Calculated properties

According to PET-OMat, harmonic, on a structure that the potential relaxed and DFT didn't, Pd3NdH4 [No. 113] has a frequency of the softest zone-centre optic mode with a machine-learning interatomic potential (negative when imaginary) of -76 1/cm, an ω_max(Γ) (MLIP, no LO-TO splitting) of 1383 1/cm, a phonon ω_min over cell-doubling q (ML potential, < 0 if imaginary) of -79 1/cm, a largest imaginary phonon frequency from a machine-learning potential (given as negative, 0 if none) of -79 1/cm and a highest phonon wavenumber calculated with a machine-learning force field of 1383 1/cm.
According to r²SCAN, V4Fe [C2/m] has an ε_1 at 633 nm of -3.0 and an ε″(633 nm) of 27.
According to r²SCAN, Ga3Ni5 [No. 55] has a Bader volume averaged over Ni sites of 11.5 Å^3 and a Bader volume averaged over Ga sites of 11.4 Å^3.
According to HSE06+BSE, Li2RbCsBr4 [No. 44] (under +3.6% shear between [100] and [010]) has a binding energy E_b of the lowest-energy direct exciton of 0.664 eV, an energy of the lowest optically active exciton of 4.649 eV and a refractive index n at 589 nm with electron-hole interaction of 1.835.
At the rVV10 level, SnGe2Se6 [No. 12] (using the SnPt2Se6 cell parameters) shows a N(E) within ~0.2 eV of E_F of 0.470 states/eV per atom.
According to r²SCAN, La2Pd9Sn4 [P-3m1] has a maximum ρλ over the transport axes of 35.7 ×10⁻¹⁶ Ω m².
According to r²SCAN, the Al3Rh2NiZr2Hf (0 1 0) surface [No. 38] (top layer Zr, then Rh) has a γ_surf of 2.17 J/m².
According to HSE06, the (10-10) surface of ZnMnS2 [P3m1] (ending in ZnS over MnS, from the bulk band edges) has a surface electron affinity of 3.46 eV.